First-principles data

At the r2SCAN+U level, MnTaNbO6 in P21212, #18 shows an electron density of states mass of 10 m_e, an effective density of conduction states at 300 K of 8e+20 per cm³, a distance to the next conduction band of its spin of 0.00 eV, a distance to the conduction bottom of the other spin of 0.01 eV, a hole mass of 18 m_e and a hole density of states mass of 9.7 m_e. At the r2SCAN+rVV10 level, C16H11BrO in Pc shows an electron density of states mass of 2.7 m_e, an effective density of conduction states at 300 K of 1.1e+20 per cm³, a distance to the next conduction band of 0.00 eV, a hole mass of 2.8 m_e, a hole density of states mass of 3.9 m_e and an effective density of valence states at 300 K of 1.9e+20 per cm³. According to r2SCAN+U, yavapaiite-type BaMo(PO4)2 has an electron density of states mass of 11 m_e, an effective density of conduction states at 300 K of 8.8e+20 per cm³, a distance to the next conduction band of its spin of 1.19 eV, a hole mass of 8.7 m_e, a hole density of states mass of 6.4 m_e and an effective density of valence states at 300 K of 4.1e+20 per cm³. At the r2SCAN+rVV10 level, C9H6CrO3 in P21/m shows an electron density of states mass of 3.3 m_e, an effective density of conduction states at 300 K of 1.5e+20 per cm³, a distance to the next conduction band of 0.08 eV, a hole mass of 34 m_e, a hole density of states mass of 21 m_e and an effective density of valence states at 300 K of 2.5e+21 per cm³. At the r2SCAN+U level, SrNiTeO6 in P312, #149 shows an electron density of states mass of 4.5 m_e, an effective density of conduction states at 300 K of 2.4e+20 per cm³, a distance to the next conduction band of 0.38 eV, a hole mass of 6.5 m_e, a hole density of states mass of 9.1 m_e and an effective density of valence states at 300 K of 6.9e+20 per cm³. At the r2SCAN+U+rVV10 level, MnAlCl5 in C2/c, #15 shows an electron density of states mass of 2.1 m_e, an effective density of conduction states at 300 K of 7.7e+19 per cm³, a distance to the next conduction band of its spin of 0.12 eV, a hole mass of 4.7 m_e, a hole density of states mass of 6.4 m_e and an effective density of valence states at 300 K of 4e+20 per cm³. According to r2SCAN+rVV10, CsAlPo2 in C2/c, #15 has an electron density of states mass of 1.3 m_e, an effective density of conduction states at 300 K of 3.7e+19 per cm³, a distance to the next conduction band of 0.41 eV, a hole mass of 0.72 m_e, a hole density of states mass of 1.1 m_e and an effective density of valence states at 300 K of 2.9e+19 per cm³. According to DFT-r2SCAN, In4Sn3O12 in P1 has an electron density of states mass of 0.20 m_e, an effective density of conduction states at 300 K of 2.2e+18 per cm³, a distance to the next conduction band of 4.06 eV, a hole mass of 7.9 m_e, a hole density of states mass of 9.9 m_e and an effective density of valence states at 300 K of 7.8e+20 per cm³. According to r2SCAN+U, MnWO4 in Cmcm, #63 has an electron density of states mass of 6.1 m_e, an effective density of conduction states at 300 K of 3.8e+20 per cm³, a distance to the next conduction band of its spin of 0.00 eV, a hole mass of 12 m_e, a hole density of states mass of 16 m_e and an effective density of valence states at 300 K of 1.5e+21 per cm³. According to r2SCAN+rVV10, CsHgBr3 in C2/c has an electron density of states mass of 0.48 m_e, an effective density of conduction states at 300 K of 8.5e+18 per cm³, a distance to the next conduction band of 1.07 eV, a hole mass of 2.0 m_e, a hole density of states mass of 2.3 m_e and an effective density of valence states at 300 K of 8.7e+19 per cm³. According to r2SCAN+U, BaVF6 in C2/m, #12 has an electron density of states mass of 7.9 m_e, an effective density of conduction states at 300 K of 5.6e+20 per cm³, a distance to the next conduction band of its spin of 0.00 eV, a distance to the conduction bottom of the other spin of 0.72 eV, a hole mass of 19 m_e and a hole density of states mass of 7.8 m_e. According to r2SCAN+rVV10, C14H19NO in Pc has an electron density of states mass of 3.9 m_e, an effective density of conduction states at 300 K of 1.9e+20 per cm³, a distance to the next conduction band of 0.00 eV, a hole mass of 5.7 m_e, a hole density of states mass of 9.1 m_e and an effective density of valence states at 300 K of 6.9e+20 per cm³.